hexagonal elpasolite Cs2NaAlF6 in R-3m | DFT (PBEsol) | PBEsol (∂P/∂T)_V at 300 K 3.53 MPa/K
BaNi2Ge2 in C2/m | DFT (PBEsol) | PBEsol (∂P/∂T)_V at 300 K 2.30 MPa/K
scheelite-type LuPO4 | DFT (PBEsol) | PBEsol (∂P/∂T)_V at 300 K 3.81 MPa/K